compound & space group & theory & result \\
\hline
ScAlPAs & R3m & DFT-LDA & unit cell volume (hexagonal axes, 24 atoms) 563.5 Å³; volume per atom 23.48 Å³ \\
hafnium(IV) nitride & No. 176 & r²SCAN & unit cell volume 203.6 Å³; number of formula units Z 2 \\
MoTi & No. 74 & r²SCAN & unit cell volume (8 atoms) 127.8 Å³ \\
BiZr₂P & No. 160 & r²SCAN & unit cell volume (hexagonal axes) 264.2 Å³; number of formula units Z 3 \\
ZnMg₃Te₄ & No. 215 & PET-OMat-S (machine-learned potential) & unit cell volume 266.5 Å³; number of formula units Z 1 \\
BiInCdMg & No. 47 & HSE & unit cell volume 102.7 Å³; number of atoms in the cell 4 \\
silver orthovanadate & No. 218 & r²SCAN & unit cell volume 227.2 Å³; number of formula units Z 2; volume per atom 14.20 Å³ \\
Ti₄ON & No. 65 & r²SCAN & unit cell volume 146.9 Å³; number of formula units Z 2 \\
NbScSi & No. 129 & r²SCAN & unit cell volume (Z = 2) 111.8 Å³ \\
FeMoPBi & No. 6 & vdW-DF-C09 & unit cell volume (8 atoms) 133.1 Å³ \\
Nb2WCrN4 & Amm2 & GGA-PBEsol & unit cell volume (16 atoms) 158.6 Å³ \\
Li4Zn4AsP3 & P-43m & PET-OMAD-S (machine-learned potential) & unit cell volume 187.4 Å³; number of formula units Z 1; volume per atom 15.62 Å³ \\
Ba2PtPdGa6 & R-3m & MACE-MPA-0 (machine-learned potential) & unit cell volume (hexagonal axes) 698.6 Å³; number of formula units Z 3 \\
NbRu & Cmmm & GGA-PBE & unit cell volume 64.16 Å³; number of atoms in the cell 4; volume per atom 16.04 Å³ \\
Mg₂YAs₂ & No. 164 & r²SCAN & unit cell volume (Z = 1) 111.2 Å³ \\
Tl2CrF6 & P-3m1 & GGA-PBEsol & unit cell volume 139.3 Å³; number of atoms in the cell 9 \\